First-principles data

When Zn5CuSc6 in Cmmm is calculated with r²SCAN, the bulk modulus is 84 GPa.
When Rh3CaSi2 in Imma is calculated with r²SCAN, the bulk modulus is 166 GPa.
We ran r2SCAN+rVV10 on Zn4Sb2Te3 in P-4m2 and found that its bulk modulus is 48 GPa.
When SnMnZnO4 in P4122 is calculated with r2SCAN+U, the bulk modulus is 154 GPa.